Calculated properties

At the r2SCAN+rVV10 level, Mg(ClO4)2·4H2O (C2/m) shows a net moment of 0.00 μB/formula unit.